DFT results

Crystal	Symmetry	Method	Result
La2CuGa3	Fmmm	r²SCAN	energy above hull 23 meV/atom; cohesive energy 4.02 eV/atom; states at Fermi level 0.74 per eV per atom; unenhanced Sommerfeld coefficient 10.50 mJ/(mol K²); density 6.56 g/cm³
cubic AlMgCaBa	F4̄3m	r²SCAN	energy above hull 102 meV/atom; cohesive energy 2.44 eV/atom; states at Fermi level 0.77 per eV per atom; unenhanced Sommerfeld coefficient 7.28 mJ/(mol K²); density 2.87 g/cm³
cubic GaNi₄Ta	F4̄3m	PBEsol+DMFT	electronic heat capacity coefficient γ 17.892 mJ/(mol K²)
Ag4Zn	Pnma	r2SCAN, quasi-harmonic to first order, at constant pressure, with the electrons' part, if any	heat capacity at constant pressure at 300 K by r2SCAN 129.0 J/(mol K)